Calculated properties

DFT-r2SCAN run on Ba4N2Se [P2/m] finished: unit cell volume = 224.3 Å³, number of formula units Z = 1
DFT-PBEsol run on Sr2ZrNi3Sb4 [P-4m2] finished: unit cell volume = 218.5 Å³, number of formula units Z = 1
DFT-r2SCAN run on KLaMgTeO6 [R3] finished: unit cell volume (hexagonal axes) = 373.2 Å³, number of formula units Z = 3, volume per atom = 12.44 Å³
rev-vdW-DF2 run on cubic GeTe [Fm-3m] finished: unit cell volume (8 atoms) = 223.8 Å³, volume per atom = 27.98 Å³
DFT-r2SCAN run on Ta2B [I4/mcm] finished: unit cell volume = 163.0 Å³, number of formula units Z = 4
MACE-MPA-0 (machine-learned potential) run on SrCu3S3O [#6] finished: unit cell volume (8 atoms) = 158.8 Å³
EAM (force field) run on Zr2CoNi [#11] (remark: doubtful: it relaxed to a cell whose proportions differ from the given one's by over 8%) finished: unit cell volume = 128.1 Å³, number of formula units Z = 2
DFT-r2SCAN run on CsRbLiRhBr6 [#156] finished: unit cell volume = 311.5 Å³, number of atoms in the cell = 10